Simulation summary

With r2SCAN, we obtain for Zn2Cu2LaCa2Si4 (Immm) a partial DOS of Ca 3d states at EF per eV and Ca atom of 0.31, a partial DOS of La 5d states at EF per eV and La atom of 0.81, a partial DOS of La 4f states at EF per eV and La atom of 0.043, a partial DOS of Cu 3d states at EF per eV and Cu atom of 0.081, a partial DOS of Zn 3d states at EF per eV and Zn atom of 0.010 and a partial DOS of Si 3p states at EF per eV and Si atom of 0.28. With r2SCAN, we obtain for Ir2MgSi2 (I4/mmm) a partial DOS of Ir 5d states at EF per eV and Ir atom of 0.22 and a partial DOS of Si 3p states at EF per eV and Si atom of 0.19. Calculations on Zn6YCa2 (P6/mmm) with r2SCAN yield a partial DOS of Ca 3d states at EF per eV and Ca atom of 0.82, a partial DOS of Y 4d states at EF per eV and Y atom of 1.48 and a partial DOS of Zn 3d states at EF per eV and Zn atom of 0.009. With r2SCAN, we obtain for Ti4V9Al11 (Cmmm) a partial DOS of Ti 3d states at EF per eV and Ti atom of 0.90, a partial DOS of V 3d states at EF per eV and V atom of 0.73 and a partial DOS of Al 3p states at EF per eV and Al atom of 0.17. Calculations on Al4GaIr3La2 (P-4m2) with r2SCAN yield a partial DOS of La 5d states at EF per eV and La atom of 0.83, a partial DOS of La 4f states at EF per eV and La atom of 0.10, a partial DOS of Ir 5d states at EF per eV and Ir atom of 0.59, a partial DOS of Ga 4s states at EF per eV and Ga atom of 0.061, a partial DOS of Ga 4p states at EF per eV and Ga atom of 0.27 and a partial DOS of Al 3p states at EF per eV and Al atom of 0.51. Calculations on Hf6MnIr5 (Immm) with r2SCAN yield a partial DOS of Hf 5d states at EF per eV and Hf atom of 0.48, a partial DOS of Mn 3d states at EF per eV and Mn atom of 0.52 and a partial DOS of Ir 5d states at EF per eV and Ir atom of 0.68. With r2SCAN, we obtain for ordered AgIn0.5Al0.5 (Pmm2) a partial DOS of Ag 4d states at EF per eV and Ag atom of 0.052, a partial DOS of In 5s states at EF per eV and In atom of 0.086, a partial DOS of In 5p states at EF per eV and In atom of 0.28 and a partial DOS of Al 3p states at EF per eV and Al atom of 0.30. With r2SCAN, we obtain for GaNbMg14 (Amm2) a partial DOS of Nb 4d states at EF per eV and Nb atom of 1.09, a partial DOS of Ga 4s states at EF per eV and Ga atom of 0.059 and a partial DOS of Ga 4p states at EF per eV and Ga atom of 0.32. Calculations on W3VTa2 (P4/mmm) with r2SCAN yield a partial DOS of Ta 5d states at EF per eV and Ta atom of 0.51, a partial DOS of V 3d states at EF per eV and V atom of 0.90 and a partial DOS of W 5d states at EF per eV and W atom of 0.72. Calculations on ZnLaC (C2/m) with r2SCAN yield a partial DOS of La 5d states at EF per eV and La atom of 1.23, a partial DOS of La 4f states at EF per eV and La atom of 0.12, a partial DOS of Zn 3d states at EF per eV and Zn atom of 0.012 and a partial DOS of C 2p states at EF per eV and C atom of 0.25. Calculations on Ir2La4Ca (Ima2) with r2SCAN yield a partial DOS of Ca 3d states at EF per eV and Ca atom of 0.47, a partial DOS of La 5d states at EF per eV and La atom of 0.99, a partial DOS of La 4f states at EF per eV and La atom of 0.092 and a partial DOS of Ir 5d states at EF per eV and Ir atom of 0.19. Calculations on AgIn4Sn4 (I-42m) with r2SCAN yield a partial DOS of Ag 4d states at EF per eV and Ag atom of 0.066, a partial DOS of In 5s states at EF per eV and In atom of 0.087, a partial DOS of In 5p states at EF per eV and In atom of 0.35, a partial DOS of Sn 5s states at EF per eV and Sn atom of 0.055 and a partial DOS of Sn 5p states at EF per eV and Sn atom of 0.58.